DFT results

| Crystal | Symmetry | Theory | Result |
|---|---|---|---|
| LiNa3Pu2Se6 | C2/m, No. 12 | r2SCAN+rVV10 | volume 25 Å³ per atom |
| Li2MnNpCl8 | P2/m | r2SCAN+U+rVV10 shifted to the HSE06 gap | computed onset above band gap 0.73 eV; onset of direct absorption at 10 per μm 4.28 eV; direct absorption at 589 nm 0.00 per μm; efficiency of an ideal solar cell 0.5 μm thick by direct absorption 2.9 % |